crystal; space group; system; method; remark; linear specific heat coefficient γ [mJ/(mol K²)]; experimental value
tetragonal Ti₂FeH₂; I4/mmm, No. 139; -; PBEsol+DMFT; -; 3.345; -
D019 Co₃Pt; P6₃/mmc, No. 194; -; PBEsol+DMFT; -; 80.96; -
BaNiZnAs2; I-4m2; (100) surface, 6.1 Å film; PBEsol+DMFT; -; 13.155; -
tetragonal Ti₂NiPtAl₁₀; I4/mmm, No. 139; -; PBEsol+DMFT; -; 21.08; -
tetragonal Mo₇Pt; P4/mmm, No. 123; -; PBEsol+DMFT; -; 24.304; -
rhombohedral Mn₂MoN; R3̄m, No. 166; -; PBEsol+DMFT; not the ground state; 71.84; -
rhombohedral Co₃PtPd; R3m, No. 160; -; PBEsol+DMFT; -; 121.40; -
tetragonal ScCoAl₅; P4/mmm, No. 123; -; PBEsol+DMFT; -; 5.873; -
Nb2AlC MAX phase; P63/mmc; -; PBEsol+DMFT; -; 4.448; Sommerfeld coefficient = 6 mJ/(mol K²) (MAX phase, low-temperature heat capacity)
CoPtSe4; P2/m; +1.5% uniaxial strain along [010]; PBEsol+DMFT; -; 4.356; -
tetragonal KCo₂Se₂; I4/mmm, No. 139; -; PBEsol+DMFT; -; 38.355; -
rhombohedral Sc₂Co₃Pt; R3̄m, No. 166; -; PBEsol+DMFT; -; 26.532; -
CoAl3; P63/mmc; +1.5% uniaxial strain along [0001]; PBEsol+DMFT; -; 1.952; -
rhombohedral LaCuO₃; R3̄c, No. 167; -1% biaxial strain in the (10-10) plane; PBEsol+DMFT; -; 3.595; -
hexagonal VCo₃; P6₃/mmc, No. 194; (0001) surface, 6.0 Å film; PBEsol+DMFT; -; 31.792; -
trigonal ordered TiS₀.₅Se₀.₅Te; P3m1, No. 156; on the lattice of Hf2SSeTe2; PBEsol+DMFT; -; 1.848; -